| Formula | Symmetry | Theory | Conventional cell volume (hexagonal axes) [Å³] | Number of formula units Z |
|---|---|---|---|---|
| Bi2Te3-type In2Te3 | R-3m, No. 166 | r2SCAN+D3(BJ) | 463.5 | 3 |